Formula & Space group & Case & Functional & Remark & Result \\
\hline
TiCo$_{6}$P$_{4}$ & #187 & - & r²SCAN & - & Ti 3d orbital occupancy per atom 3.0; mean energy of the filled titanium 3d states measured from the Fermi level -2.62 eV; Co 3d orbital occupancy per atom 7.9; mean energy of the filled cobalt 3d states measured from the Fermi level -2.50 eV; P 3p orbital occupancy per atom 3.7; mean energy of the filled phosphorus 3p states measured from the Fermi level -5.75 eV \\
Sr$_{4}$BiAsO(101) surface & #107 & outermost layer Sr, subsurface As and, on the other side, outermost layer SrO, subsurface Sr & r2SCAN+rVV10 & - & mean surface excess energy per unit area 0.75 J/m^2; average isotropic surface stress (positive = tensile) 0.4 N/m \\
La$_{4}$CNF$_{2}$ & #10 & - & r²SCAN & - & bandwidth of hyperbolic dispersion 0.11 eV; mean imaginary part of the interband dielectric function from 800 to 2500 nm 17 \\
PtHg$_{4}$ & #229 & n-type conduction & r2SCAN with spin–orbit coupling & The undoped crystal's own electrons and holes change the coefficient by 10 μV/K or more up to 10²¹ per cm³ at 300 K, up to 10²¹ at 600 K and up to 10²¹ at 900 K, and the second set's often at heavier doping and lower temperature too. Those values, of which some even have their sign reversed, hang on the overlap, and on giving electrons and holes the same relaxation time. HSE06 gives these bands no gap & Seebeck coefficient S at T = 600 K and doping concentration 1e+18 cm⁻³ 32 uV/K; Seebeck coefficient S at T = 600 K and doping concentration 1e+19 cm⁻³ 32 uV/K; Seebeck coefficient S at T = 600 K and doping concentration 1e+20 cm⁻³ 33 uV/K; Seebeck coefficient S at T = 600 K and doping concentration 1e+21 cm⁻³ 18 uV/K \\
half-Heusler ErPdBi & - & - & r2SCAN+rVV10 & - & elastic tensor component C$_{33}$ 149 GPa; elastic tensor component C$_{44}$ 47.1 GPa; elastic tensor component C$_{66}$ 47.1 GPa \\
Tl$_{2}$POF$_{5}$ & #107 & - & r2SCAN with spin–orbit coupling & - & spin-splitting energy ΔE (VB) 0.00 meV; magnitude of the conduction-band spin splitting 6 meV; conduction-band spin-splitting coefficient α 0.17 eV Å \\
Sr$_{2}$Rh$_{3}$Ir$_{2}$B$_{4}$ & #69 & - & r²SCAN & - & mean imaginary part of the interband dielectric function from 800 to 2500 nm 19 \\
SrRh$_{3}$Si$_{2}$ & #191 & - & r²SCAN & - & ε$_{1}$ at 633 nm -3.9; imaginary part of the dielectric function at 633 nm 15 \\
CaLaAlSiN4 & Pca21 & - & PBEsol, at the ground state's structure & - & predicted Ce³⁺ 5d level position below the host CBM 0.39 eV \\
Nb$_{3}$As$_{2}$P(010) surface & #44 & thickness t = 15.2 Å & GAM & - & workfunction 4.49 eV \\
CoRh$_{2}$IrAl$_{4}$ & #166 & - & r²SCAN & - & volume 12.9 A^3/atom \\
Cr2MnPt9 & P4/mmm & - & r²SCAN & - & unsigned on-site spin magnetic moment (Cr, w/ SOC) 3.13 μ_B; unsigned on-site spin magnetic moment (Mn, w/ SOC) 4.09 μ_B \\
cooperite (platinous sulfide) & - & H interstitial (H$_{\mathrm{i}}$) & r2SCAN with HSE06 band edges & - & trap level E$_{t}$ − E$_{v}$ (0/+1) 1.63 eV; trap depth E$_{c}$ − E$_{t}$ (0/+1) 0.02 eV \\
BiTeSe & #12 & - & r2SCAN with spin–orbit coupling & The undoped crystal's own electrons and holes change the coefficient by 10 μV/K or more up to 10¹⁹ per cm³ at 300 K, up to 10²⁰ at 600 K and up to 10²⁰ at 900 K, and the second set's often at heavier doping and lower temperature too. Those values, of which some even have their sign reversed, hang on the gap, and on giving electrons and holes the same relaxation time. r2SCAN usually makes a gap too narrow. HSE06 gives these bands a gap of 0.04 eV & Seebeck coefficient S of the undoped material at 300 K 79 uV/K; Seebeck coefficient S of the undoped material at 600 K 29 uV/K; Seebeck coefficient S of the undoped material at 900 K -6 uV/K \\
Zr5Ru4Zn & P4/mmm & - & r²SCAN & - & ratio of absorption cross-section to particle volume for a small sphere suspended in water at wavelengths of 400 to 700 nm 11 μm²/μm³; ratio of absorption cross-section to particle volume for a small sphere suspended in water at wavelengths of 700 to 1350 nm 4.1 μm²/μm³ \\
ScCo$_{2}$B$_{2}$C & #139 & - & r²SCAN & - & plasma frequency 3.04 eV; r.m.s. Fermi speed 3.26 ×10⁵ m/s; ρ$_{0λ}$ product 18.0 ×10⁻¹⁶ Ω m²; smallest principal plasma frequency 1.97 eV; maximum Drude plasma frequency 3.45 eV; electrical resistivity times electron mean free path (ρ·λ) for transport along the best axis 13.7 ×10⁻¹⁶ Ω m² \\
Rb$_{2}$Hg$_{2}$PdCl$_{8}$ & #12 & n-type conduction & HSE06 with spin–orbit coupling & - & Seebeck coefficient S at T = 300 K and doping concentration 1e+18 cm⁻³ -687 uV/K; Seebeck coefficient S at T = 300 K and doping concentration 1e+19 cm⁻³ -488 uV/K; Seebeck coefficient S at T = 300 K and doping concentration 1e+20 cm⁻³ -290 uV/K; Seebeck coefficient S at T = 300 K and doping concentration 1e+21 cm⁻³ -83 uV/K \\
MgCrO$_{4}$ (magnesium chromate(VI)) & #63 & - & r²SCAN & - & electronic dielectric constant 3.49; ionic dielectric constant 3.90; real part of the refractive index 1.87; refractive index anisotropy (Δn) 0.107; reflectance R (hν < E$_{g}$) 0.092; clamped-ion polarisability 7.83 Å³ per formula unit \\
Co$_{2}$ZnGa & #139 & - & r²SCAN & - & largest local spin moment inside an integration sphere 1.16 μ_B \\
chalcopyrite copper thiogallate & - & under uniaxial strain of -3% in the [110] direction, other dimensions fixed & PET-OMat-S (machine-learned potential) & - & strain energy per atom 7.183 meV per atom; uniaxial stress σ (positive in tension) -4.148 GPa \\
Tl$_{3}$(B$_{12}$H$_{12}$)Cl & #166 & - & r²SCAN & - & electric field gradient V$_{zz}$ at Tl -6.51 ×10²¹ V/m²; thallium electric field gradient (EFG) asymmetry parameter 0.16; electric field gradient V$_{zz}$ at Cl -0.59 ×10²¹ V/m²; chlorine electric field gradient (EFG) asymmetry parameter 0.00; unsigned quadrupole coupling constant (QCC) of Cl 1.17 MHz; highest pure quadrupole resonance frequency of chlorine 0.587 MHz \\
V6SnSi & Pm-3 & - & r²SCAN & - & K$_{0}$ 187 GPa \\
Ca2MgPd4P3 & P-4m2 & - & r²SCAN & - & stiffness coefficient c$_{11}$ 146 GPa; stiffness coefficient c$_{12}$ 72.3 GPa; stiffness coefficient c$_{13}$ 91.1 GPa; stiffness coefficient c$_{33}$ 153 GPa; stiffness coefficient c$_{44}$ 36.0 GPa; stiffness coefficient c$_{66}$ 40.8 GPa \\
LaGaSe2 & Pm & - & r2SCAN+rVV10 and r2SCAN & - & maximum squared thickness-shear coupling factor 3.3 %; maximum effective transverse piezoelectric coefficient e$_{31}$,f 0.77 C m⁻²; maximum harvesting FOM (e$_{31}$,f)²/(ε_0ε_r) 3.7 GPa \\